[r2SCAN+rVV10] NaYbSe2 [P63/mmc]: magnitude of the Yb spin magnetic moment with spin-orbit coupling = 0.59 μ_B
[r²SCAN] rhombohedral Am6O12W [R-3]: magnitude of the Am spin magnetic moment with spin-orbit coupling = 5.12 μ_B, total spin mag. moment incl. SO coupling = 35.01 μB per formula unit
[r2SCAN+rVV10] Na3Sc2PuTe6 [C2/m]: magnitude of the Pu spin magnetic moment with spin-orbit coupling = 4.76 μ_B
[r2SCAN+rVV10] triclinic AmBa2GaSe5 [P-1]: magnitude of the Am spin magnetic moment with spin-orbit coupling = 5.74 μ_B, total spin mag. moment incl. SO coupling = 5.85 μB per formula unit
[r²SCAN] SrPaNb2O8 [I-4]: magnitude of the Pa spin magnetic moment with spin-orbit coupling = 0.72 μ_B
[r2SCAN+U] monoclinic Ba2Co2LaO8Ta [P2/m]: magnitude of the Co spin magnetic moment with spin-orbit coupling = 2.46 μ_B
[r2SCAN+U] monoclinic CaNpO6V [P2_1/c]: magnitude of the Np spin magnetic moment with spin-orbit coupling = 1.51 μ_B
[r2SCAN+U+rVV10] monoclinic AmI6Mn [C2/m]: magnitude of the Mn spin magnetic moment with spin-orbit coupling = 4.55 μ_B, magnitude of the Am spin magnetic moment with spin-orbit coupling = 5.69 μ_B
[r2SCAN+U] trigonal K3NaO9Pu2 [P-3m1]: magnitude of the Pu spin magnetic moment with spin-orbit coupling = 1.18 μ_B
[r²SCAN] Bi4Cu3V2O14 [P-1]: magnitude of the Cu spin magnetic moment with spin-orbit coupling = 0.63 μ_B
[r2SCAN+rVV10] Ta2Se3S [P-6m2]: magnitude of the Ta spin magnetic moment with spin-orbit coupling = 0.33 μ_B, total spin mag. moment incl. SO coupling = 1.33 μB per formula unit
[r²SCAN] tetragonal FePt2Zn [I4/mmm]: magnitude of the Fe spin magnetic moment with spin-orbit coupling = 3.43 μ_B, magnitude of the Pt spin magnetic moment with spin-orbit coupling = 0.30 μ_B, total spin mag. moment incl. SO coupling = 3.94 μB per formula unit